{"compound": "ScHS", "space_group": "P63/mmc, No. 194", "method": "HSEsol", "net moment [μB/formula unit]": 0.00}
{"compound": "Ni4Cu7Ga", "space_group": "P63, No. 173", "method": "r2SCAN meta-GGA", "remark": "the magnetic order is undecided", "net moment [μB/formula unit]": 1.04}
{"compound": "AgMnInS3", "space_group": "P1, No. 1", "method": "DFT-LDA", "net moment [μB/formula unit]": 0.00}
{"compound": "Zr2O", "space_group": "P-3m1", "method": "r2SCAN meta-GGA", "net moment [μB/formula unit]": 0.00}
{"compound": "CaNiBN", "space_group": "P4/nmm", "method": "r2SCAN meta-GGA", "net moment [μB/formula unit]": 0.00}
{"compound": "K5Co2S6", "space_group": "C2/m, No. 12", "method": "r2SCAN meta-GGA", "net moment [μB/formula unit]": 0.00}
{"compound": "Pd2Co3Pt2Ni", "space_group": "I-4m2, No. 119", "method": "HSE06 hybrid DFT", "remark": "another spin order may be lower", "net moment [μB/formula unit]": 9.27}
{"compound": "Cu2CoO3", "space_group": "P21/m, No. 11", "method": "r2SCAN meta-GGA", "net moment [μB/formula unit]": 0.00}
{"compound": "Lu2CoGa3", "space_group": "P-3m1, No. 164", "method": "r2SCAN meta-GGA", "net moment [μB/formula unit]": 0.00}
{"compound": "VPdSi", "space_group": "P63/mmc, No. 194", "method": "HSE06 hybrid DFT", "remark": "another spin order may be lower", "net moment [μB/formula unit]": 2.55}
{"compound": "MnRh2Al", "space_group": "Fm-3m, No. 225", "method": "DFT-LDA", "remark": "other calculations of this phase find no net moment", "net moment [μB/formula unit]": 4.03}
{"compound": "CsLiCl2", "space_group": "P4/nmm, No. 129", "method": "r2SCAN+rVV10", "net moment [μB/formula unit]": 0.00}